Within DFT-PBEsol, YCoAl5 (space group P4/mmm) (+3% uniaxial strain along [100]) is found to have a lowest zone-center optical phonon frequency (negative if imaginary) of 146.6 cm-1.

In2PbCl6 (space group R3) was studied in DFT-r2SCAN, where its lowest zone-center optical phonon frequency (negative if imaginary) equals 32.65 cm-1, its one-third of the trace of the high-frequency dielectric tensor equals 3.669, its static refractive index n(0) averaged over directions equals 1.915 and its birefringence (n_e − n_o) equals 0.013.

CaAs2O6 (space group C2/m) was studied in DFT-PBEsol (remark: doubtful), where its lowest zone-center optical phonon frequency (negative if imaginary) equals -134.3 cm-1.

Within BEEF-vdW, CuGeNS (space group P63mc) is found to have a lowest zone-center optical phonon frequency (negative if imaginary) of -177.0 cm-1.

HfMoTi2S8 (space group P3m1) was studied in r2SCAN+rVV10, where its lowest zone-center optical phonon frequency (negative if imaginary) equals 22.88 cm-1.

Ca2RhCuGa (space group Imm2) (at 1 GPa) was studied in DFT-r2SCAN, where its lowest zone-center optical phonon frequency (negative if imaginary) equals 104.6 cm-1.

TiAu2 (space group I4/mmm) (+0.8% uniaxial strain along [100]) was studied in DFT-r2SCAN, where its lowest zone-center optical phonon frequency (negative if imaginary) equals 114.9 cm-1.

Within DFT-PBEsol, ZrNbB4 (space group Immm) is found to have a lowest zone-center optical phonon frequency (negative if imaginary) of 212.7 cm-1, a λ_ep of 0.334 and a mean free path l_e of conduction electrons at 300 K of 15.06 nm.

CuAg3 (space group P-6m2) was studied in PET-OMat-S (machine-learned potential), where its lowest zone-center optical phonon frequency (negative if imaginary) equals 46.36 cm-1.

Ca2Cd3Se4Te (space group Cm) was studied in DFT-PBEsol, where its lowest zone-center optical phonon frequency (negative if imaginary) equals 28.47 cm-1.

GeBi2Te4 (space group R3m) was studied in rVV10, where its lowest zone-center optical phonon frequency (negative if imaginary) equals 29.78 cm-1.

Within PET-OMat-S (machine-learned potential), Ti2MnB6 (space group R-3m) is found to have a lowest zone-center optical phonon frequency (negative if imaginary) of 206.1 cm-1.

fluorite-type CoSi2 (space group Fm-3m) was studied in DFT (LDA), where its lowest zone-center optical phonon frequency (negative if imaginary) equals 344.6 cm-1.

B2PAs (space group I-42d) (-4.5% uniaxial strain along [110]) was studied in r2SCAN+D3(BJ), where its lowest zone-center optical phonon frequency (negative if imaginary) equals 223.8 cm-1.

Within DFT-r2SCAN, ZrWFe2 (space group P4/mmm) is found to have a lowest zone-center optical phonon frequency (negative if imaginary) of 106.9 cm-1.

Y2SnSe4 (space group C2/m) was studied in DFT-PBEsol, where its lowest zone-center optical phonon frequency (negative if imaginary) equals 50.99 cm-1.

Within DFT-PBEsol, CsBi2F7 (space group Cmmm) (at 2.5 GPa) is found to have a lowest zone-center optical phonon frequency (negative if imaginary) of -76.12 cm-1, a one-third of the trace of the high-frequency dielectric tensor of 2.976 and a static refractive index n(0) averaged over directions of 1.725.

Within DFT-r2SCAN, ordered MgSe0.5Te0.5 (space group I-42d) (-2.4% biaxial strain in the (001) plane) is found to have a lowest zone-center optical phonon frequency (negative if imaginary) of 63.34 cm-1, a one-third of the trace of the high-frequency dielectric tensor of 4.686, a static refractive index n(0) averaged over directions of 2.165 and a birefringence (n_e − n_o) of 0.018.

Within PET-OMAD-S (machine-learned potential), CdAlSbSe (space group R3m) is found to have a lowest zone-center optical phonon frequency (negative if imaginary) of 40.40 cm-1.

Within DFT-PBEsol, Hf2Si (space group I4/mcm) is found to have a lowest zone-center optical phonon frequency (negative if imaginary) of 108.8 cm-1.

Within DFT-PBEsol, Ta2W4Mo (space group R-3m) is found to have a lowest zone-center optical phonon frequency (negative if imaginary) of 133.4 cm-1.

κ-Co3AlC was studied in MACE-MPA-0 (machine-learned potential), where its lowest zone-center optical phonon frequency (negative if imaginary) equals 117.0 cm-1.

Ga4NP2As (space group I-42m) was studied in GFN1-xTB (tight binding), where its lowest zone-center optical phonon frequency (negative if imaginary) equals 86.48 cm-1.

Within DFT-r2SCAN, SrPbFeBiO6 (space group F-43m) (on the lattice of SrPbFeNbO6) is found to have a lowest zone-center optical phonon frequency (negative if imaginary) of -180.7 cm-1.

Within PET-OMat-S (machine-learned potential), YZrIr2Al (space group I-4m2) (+2.4% uniaxial strain along [001]) is found to have a lowest zone-center optical phonon frequency (negative if imaginary) of 88.64 cm-1.

W3Al4 (space group I4/mmm) was studied in DFT-r2SCAN, where its lowest zone-center optical phonon frequency (negative if imaginary) equals 95.08 cm-1.

InAl2B2N5 (space group Imm2) (+3% uniaxial strain along [001], other dimensions held) was studied in DFT-r2SCAN, where its lowest zone-center optical phonon frequency (negative if imaginary) equals 127.8 cm-1.

Within DFT-PBEsol, SrAl4S7 (space group C2/c) (-2% uniaxial strain along [010]) is found to have a lowest zone-center optical phonon frequency (negative if imaginary) of 30.11 cm-1, a one-third of the trace of the high-frequency dielectric tensor of 4.686 and a static refractive index n(0) averaged over directions of 2.165.

NaLaIn2I6 (space group R3) was studied in DFT-r2SCAN, where its lowest zone-center optical phonon frequency (negative if imaginary) equals 28.46 cm-1, its one-third of the trace of the high-frequency dielectric tensor equals 4.198 and its static refractive index n(0) averaged over directions equals 2.049.

Within PET-MAD-S 1.6 (machine-learned potential), RaCaSe2 (space group R-3m) (on the lattice of RaPbSe2) is found to have a lowest zone-center optical phonon frequency (negative if imaginary) of 68.08 cm-1.

AcRhH6 (space group R-3m) was studied in DFT-r2SCAN, where its lowest zone-center optical phonon frequency (negative if imaginary) equals 81.36 cm-1.

Experiment gives unstrained Y2O3 (B-type, C2/m) a refractive index of 1.97 (at 589 nm, only one index listed). Experiment gives unstrained Y2O3 (Ia-3) an electronic permittivity of 3.7 (from n squared). monoclinic Y2O3 (space group C2/m) (+3.38% shear strain between [100] and [010]) was studied in DFT-PBEsol, where its lowest zone-center optical phonon frequency (negative if imaginary) equals 89.49 cm-1, its one-third of the trace of the high-frequency dielectric tensor equals 4.415 and its static refractive index n(0) averaged over directions equals 2.101.